C32H30N4O4 (P-1)
functional: r²SCAN+rVV10
distance to the next valence band: 0.33 eV

LiCN (Pnma)
functional: DFT-r2SCAN
distance to the next valence band: 0.00 eV

ScRbFr2Br6 (Fm-3m)
functional: r²SCAN+rVV10
distance to the next valence band: 0.00 eV

Na5TbMo4O16 (I41/a)
functional: DFT-r2SCAN
distance to the next valence band: 0.00 eV

HgThCl6 (R-3)
functional: r²SCAN+rVV10
distance to the next valence band: 0.01 eV

KRb3Te2 (P-4m2)
functional: r²SCAN+rVV10
distance to the next valence band: 0.00 eV

GeSb4S7 (P2_1/m)
functional: r²SCAN+rVV10
distance to the next valence band: 0.05 eV

PaDyN2Se (I4mm)
functional: DFT-r2SCAN
distance to the next valence band: 0.00 eV

HoTl3I6 (C2)
functional: r²SCAN+rVV10
distance to the next valence band: 0.35 eV

Cs2Se5 (C2/m)
functional: r²SCAN+rVV10
distance to the next valence band: 0.35 eV

Sn2P2O7 (P-1)
functional: r²SCAN+rVV10
distance to the next valence band: 0.19 eV

Bi2Sr2RbCs (P4mm)
functional: r²SCAN+rVV10
distance to the next valence band: 0.00 eV